CsNSe (Amm2); r²SCAN; unit-cell volume 169.8 Å³; number of atoms in the cell 6
Pd4Pt2GeSi2 (Amm2); SevenNet-l3i5 (machine-learned potential); unit-cell volume (Z = 2) 270.6 Å³; volume per atom 15.03 Å³
FeRhAs (Pnma); PBE; unit-cell volume (Z = 4) 163.4 Å³
CdCaSr4 (P4/mmm); PET-OMAD-S (machine-learned potential); unit-cell volume (6 atoms) 258.5 Å³; volume per atom 43.08 Å³
wurtzite ZnSe; r²SCAN; unit-cell volume 90.98 Å³; number of formula units Z 2
Sn8GePb7 (P-4); MACE-MPA-0 (machine-learned potential); unit-cell volume (16 atoms) 605.9 Å³; volume per atom 37.87 Å³
Zn3Ca2SrBa6 (Cmm2); PET-OMAD-S (machine-learned potential); unit-cell volume (Z = 2) 971.0 Å³; volume per atom 40.46 Å³
zircon-type CrHoO4; PBEsol (remark: doubtful); unit-cell volume (24 atoms) 311.4 Å³
Zn5HgS4Te2 (R3); PBEsol; unit-cell volume (hexagonal axes, Z = 3) 823.9 Å³; volume per atom 22.89 Å³
C10H6P4O4 (Fmmm); rVV10; unit-cell volume (Z = 4) 1321 Å³; volume per atom 13.76 Å³
rhombohedral GaF3; rVV10; unit-cell volume (hexagonal axes, Z = 6) 281.8 Å³
ZrIrSi (Pnma); r2SCAN+rVV10; unit-cell volume 191.1 Å³; number of atoms in the cell 12
Cd2CsRbAs2 (P-3m1); r²SCAN; unit-cell volume 202.7 Å³; number of formula units Z 1
Hf3B4Se (P-6m2); r²SCAN; unit-cell volume (8 atoms) 96.00 Å³
Ta3Ni4 (I4/mmm); PBEsol; unit-cell volume (14 atoms) 189.2 Å³
CdMgGe4 (P2/m); HSE06; unit-cell volume 131.4 Å³; number of formula units Z 1; volume per atom 21.90 Å³
TiSi3O8 (P3); PBEsol; unit-cell volume 212.1 Å³; number of formula units Z 1; volume per atom 17.68 Å³
Ga2Al2NP3 (P1); PET-MAD-S 1.6 (machine-learned potential); unit-cell volume (Z = 1) 140.0 Å³
NiV (P4/mmm); TM; unit-cell volume 23.23 Å³; number of formula units Z 1; volume per atom 11.61 Å³
ReK2H9 (P-62m); HSEsol; unit-cell volume (36 atoms) 422.6 Å³
AuKC2 (P42/mmc); PET-OMat-S (machine-learned potential); unit-cell volume (Z = 2) 211.3 Å³; volume per atom 26.41 Å³
Al2TeO6 (P321); r²SCAN; unit-cell volume (Z = 3) 259.2 Å³; volume per atom 9.600 Å³
Hf5ZrN6 (P63/mcm); r²SCAN; unit-cell volume (24 atoms) 280.6 Å³
PdCsTe (Pnma); PBEsol; unit-cell volume (12 atoms) 458.6 Å³; volume per atom 38.22 Å³
NbHfTiC3 (Imm2); PBEsol; unit-cell volume 132.7 Å³; number of atoms in the cell 12
ZrTaS4 (P2/m); r2SCAN+D4; unit-cell volume (Z = 1) 127.6 Å³
Sn2Pd4Mg (R-3m); r²SCAN; unit-cell volume (hexagonal axes, 21 atoms) 377.1 Å³; volume per atom 17.96 Å³
CdHf (P4/nmm); PBEsol; unit-cell volume 82.69 Å³; number of atoms in the cell 4
Ru3Pt (Imm2); MACE-MPA-0 (machine-learned potential); unit-cell volume (8 atoms) 113.3 Å³; volume per atom 14.16 Å³
WIn2SrTe6 (P-1); r²SCAN; unit-cell volume 3339 Å³; number of formula units Z 8; volume per atom 41.74 Å³
SnPd3K2Se6 (R-3m); r²SCAN; unit-cell volume (hexagonal axes) 950.0 Å³; number of atoms in the cell 36; volume per atom 26.39 Å³
TaInO3F2 (Pmma); HSE06; unit-cell volume 192.1 Å³; number of atoms in the cell 14; volume per atom 13.72 Å³